Simulation summary

crystal	space group	case	theory	result
trigonal Mg4 S1 Se1 Te2	P3m1	-	HSE12	cell volume per atom 29 Å³/atom
hexagonal Cu1 La3 S7 Sn1	P6₃	-	r²SCAN	electron effective mass 1.20 m₀
Hf2N2Se	P63/mmc	+0.8% biaxial strain in the (0001) plane	r²SCAN	harmonic average of the effective mass of holes over crystal directions 0.421 m₀; E(ε) − E(0) 2.069 meV/atom; average in-plane normal stress (+ tensile, − compressive) 2.890 GPa
BaGa4Al3	P4/mmm	-	GGA-PBEsol	mean density of states in a window of roughly ±0.2 eV centred on EF 0.288 states/eV per atom; VRH shear modulus G 35.68 GPa; Young's modulus (Voigt–Reuss–Hill average) 88.93 GPa; single-crystal elastic constant C11 95.96 GPa; single-crystal elastic constant C12 42.61 GPa; single-crystal elastic constant C13 30.46 GPa
monoclinic Hf1 Nb7 Ta1	Cm	-	r²SCAN	mean Ta–neighbor distance (8 nearest neighbors) 2.884 angstrom; mean Hf–neighbor distance (8 nearest neighbors) 2.935 angstrom
monoclinic Li1 Pa1 S3	C2/m	-	HSE	calculated minimum direct band gap 2.95 eV; calculated energy gap including spin-orbit interaction 2.75 eV; calculated min. direct gap (incl. SOC) 2.75 eV
orthorhombic Ge2 Ni1 Pt3	Ibam	-	r²SCAN	nearest-neighbour Pt–Ge distance 2.40 angstrom; nearest-neighbour Ni–Ge distance 2.41 angstrom
monoclinic Hg4 Se6 Si1	Cc	-	r2SCAN+rVV10	distance to the convex hull 6 meV/atom; atomization energy per atom 2.50 eV per atom; volumetric mass density 7.49 g/cm3; formation energy per atom including spin-orbit coupling -0.327 eV per atom